Calculated properties

Task: estimate the r²SCAN result for AgZn5Ga2 [#139].
Answer: formation energy from the elements 0.1 eV per atom

Q: What does r²SCAN give for ZnBeSe2 [Pmc21]?
A: The elastic tensor component C44 is 34.4 GPa, the elastic tensor component C55 is 33.5 GPa and the elastic tensor component C66 is 38.2 GPa.

Task: estimate the r2SCAN+rVV10 result for Ra4Fe2S4I5 [#87].
Answer: Fe 3d PDOS per atom integrated over occupied states 6.4, occupied Fe 3d band center relative to the valence band maximum -3.21 eV, S 3p PDOS per atom integrated over occupied states 5.1, occupied S 3p band center relative to the valence band maximum -2.61 eV, I 5p PDOS per atom integrated over occupied states 5.7 and occupied I 5p band center relative to the valence band maximum -2.00 eV

Task: estimate the HSE06 with spin–orbit coupling result for hole transport in Zn2Ge2AsP3 [#5].
Answer: maximum S²σ/τ at 300 K for abs(S) ≥ 100 μV/K 9.9 ×10¹⁰ W/(m K² s)

Task: estimate the r²SCAN result for CoNi [#129] (remark: metallic, and in good metals electrons carry most of the heat).
Answer: ratio of bulk to shear moduli (K/G) 2.02, longitudinal speed of sound 6.31 km s⁻¹, transverse sound velocity 3.45 km s⁻¹, average acoustic velocity 3.85 km s⁻¹, Θ_D 521 K and κ_L,min 1.5 W/m-K

Q: What does r2SCAN with HSE06 band edges give for interstitial N in C [Fd-3m]?
A: The (+/0) defect level above the top of the valence band is 0.75 eV, the (+/0) defect level below the bottom of the conduction band is 4.56 eV, the (0/-) defect level above the top of the valence band is 4.07 eV and the (0/-) defect level below the bottom of the conduction band is 1.24 eV.

Q: What does Boltzmann equation in PET-MAD, on a structure that the potential relaxed and DFT didn't give for NaBaBi [#62] (temperature: 300)?
A: The proportion of lattice thermal conductivity due to interband phonon tunnelling at 300 K (Boltzmann transport, machine-learned interatomic potential) is 5.86 %, the relative weight of the four-phonon channel in the scattering of phonons that carry heat, from MLIP-based Boltzmann transport at 300 K is 16.0 %, the thermal-conductivity-weighted median phonon mean free path at 300 K from the BTE with a machine-learning interatomic potential is 15.0 nm, the aa component of the lattice thermal conductivity tensor at 300 K (phonon Boltzmann equation, ML interatomic potential) is 1.39 W/m-K, the MLIP-based phonon thermal conductivity in the b direction at 300 K from Boltzmann transport theory is 1.41 W/m-K and the c-axis κ_lat at 300 K from Boltzmann transport with a machine-learned force field is 0.99 W/m-K.

Q: What does r²SCAN give for Y4Co3Ga16 [#123]?
A: The intensity reflection coefficient at 450 nm is 58 %, the intensity reflection coefficient at 550 nm is 58 %, the intensity reflection coefficient at 633 nm is 58 % and the intensity reflection coefficient at 650 nm is 58 %.